Simulation summary

Within r2SCAN, Ta3Ru4 in P-1, no. 2 (spin-restricted) is found to have a mass density of 14.54 g/cc, a cohesive energy (E_coh) of 7.41 eV atom⁻¹ and a density of states at the Fermi level of 0.472 per eV per atom. Ba3Sr6La6Al6Re4O35 in Immm, no. 71 was studied in r2SCAN, where its Debye-averaged speed of sound equals 4.08 km s⁻¹, its fastest elastic wave speed in any crystal direction equals 6.65 km s⁻¹, its speed of the slowest acoustic mode in its slowest direction equals 3.57 km s⁻¹, its polycrystalline specific acoustic impedance ρv_L equals 45.5 MRayl and its Cahill minimum thermal conductivity κ_min at 300 K equals 1.17 W m-1 K-1. Gd3CoNi in C2/m, no. 12 was studied in r2SCAN, where its 11 component of the elastic stiffness tensor in Voigt notation equals 89.8 GPa, its 12 component of the elastic stiffness tensor in Voigt notation equals 43.7 GPa, its 13 component of the elastic stiffness tensor in Voigt notation equals 33.1 GPa, its 22 component of the elastic stiffness tensor in Voigt notation equals 70.7 GPa, its 23 component of the elastic stiffness tensor in Voigt notation equals 33.3 GPa and its 33 component of the elastic stiffness tensor in Voigt notation equals 82.3 GPa. KSeCN in P2_1/c, no. 14 was studied in r2SCAN and r2SCAN+rVV10, where its maximum polar LO phonon wavenumber equals 2116 cm-1. YInS3 in Pnma, no. 62 was studied in r2SCAN, where its mass density equals 4.73 g/cc, its E_hull (compound itself excluded from the hull) equals 84 meV/atom and its cohesive energy (E_coh) equals 4.58 eV atom⁻¹. Within r2SCAN+rVV10, BaHI in P4/nmm, no. 129 is found to have a mass density of 5.16 g/cc, an E_hull (compound itself excluded from the hull) of -51 meV/atom and a cohesive energy (E_coh) of 3.47 eV atom⁻¹. As measured, it has a density of 4.8 g/cm³ (PbClF type, 298 K). Within r2SCAN, Y2RuAu in P4/mmm, no. 123 is found to have an Y 4d partial density of states at the Fermi level per eV per Y atom of 0.49, a Ru 4d partial density of states at the Fermi level per eV per Ru atom of 0.46 and an Au 5d partial density of states at the Fermi level per eV per Au atom of 0.075. YMn2PaO8 in C2 was studied in r2SCAN+U, where its effective hole mass along the ab-plane normal equals 1.5 m_0, its hole eff. mass (a direction) equals 5.2 m_0 and its hole effective mass along b equals 9.8 m_0. Within r2SCAN, the (013) surface of MnFe2Pd in Immm is found to have a vacuum work function of 3.82 eV. P-3m1 BaMg2Bi2(0001) on Fm-3m Rb2Se(111) was studied in r2SCAN+rVV10 with HSE06 band edges, where its valence band offset (BaMg2Bi2 relative to Rb2Se) equals 1.97 eV. Within HSE06+SOC, free holes in ZrV2O7 in Pa-3, no. 205 (remark: The holes are so heavy that they may hop rather than move in bands, which the calculation assumes) is found to have a thermopower S with 1e+18 carriers/cm³ at 300 K of 774 uV/K, a thermopower S with 1e+19 carriers/cm³ at 300 K of 576 uV/K, a thermopower S with 1e+20 carriers/cm³ at 300 K of 377 uV/K and a thermopower S with 1e+21 carriers/cm³ at 300 K of 177 uV/K. Electrons in the conduction band of rock-salt CsH was studied in r2SCAN+SOC, where its max. power factor/τ (T = 300 K) equals 11 ×10¹⁰ W/(m K² s), its max. power factor/τ (T = 600 K) equals 31 ×10¹⁰ W/(m K² s) and its max. power factor/τ (T = 900 K) equals 56 ×10¹⁰ W/(m K² s).